Calculated properties

[DFT-r2SCAN] Ru2PrSi2 (001) surface (I4/mmm, tetragonal): workfunction = 2.1 eV
[DFT-r2SCAN] AuRb4Cs5O (010) surface (Cmcm, orthorhombic): workfunction = 2.0 eV
[DFT-r2SCAN] AlCo2Ge2 (11-20) surface (P-3m1, trigonal), ISPIN = 1: workfunction = 4.8 eV
[SOGGA] AlTa4Si (100) surface (I422, tetragonal), 9.3 Å thin film: workfunction = 3.8 eV
[DFT-r2SCAN] Al3Ni2Mn (100) surface (P4/mmm, tetragonal), terminated by 3 Al over MnNi2: workfunction = 3.9 eV
[DFT-r2SCAN] MnIrBr6 (C2), (001) surface: workfunction = 6.3 eV
[DFT-r2SCAN] Al3ZnSc4 (10-17) surface (R-3m, rhombohedral): workfunction = 3.5 eV
[DFT-r2SCAN] SrB6 (Pm-3m), (111) surface, ending in 3 B over Sr: workfunction = 4.3 eV; vs lab value: SrB6 (Pm-3m): work function 2.67 eV (thermionic emission)
[r2SCAN+rVV10] MnBiO3 (001) surface (Pnma, orthorhombic), 8.1 Å thin film: workfunction = 4.6 eV
[DFT-r2SCAN] Ag2La (001) surface (Imma, orthorhombic), terminated by 2 Ag over La: workfunction = 3.8 eV
[vdW-DF-C09] IrV2Ti (110) surface (Ama2, orthorhombic), 5.9 Å thin film: workfunction = 3.6 eV
[DFT-HSE06] Zn2PdTi (110) surface (F-43m, cubic), 10.8 Å thin film: workfunction = 4.3 eV
[DFT-r2SCAN] YHf2N3 (P-3m1), (10-11) surface, ending in Y over N: workfunction = 2.9 eV
[r2SCAN+SOC] MoAs2 (Cmc21), (010) surface, 11.7 Å film: workfunction = 4.8 eV
[DFT-r2SCAN] Co2Fe (001) surface (C2/m, monoclinic), 11.9 Å thin film: workfunction = 4.1 eV
[DFT-HSE06] ordered SrMg0.5Zn0.5, (110)-oriented film, t ≈ 8 Å, outermost Mg atoms replaced with Ga: workfunction = 2.9 eV